Values from experiment

Bi2Te3 (Sb2Te3 type, R-3m, hexagonal axes, 15 atoms per cell) by measurement -> unit cell volume 496 Å³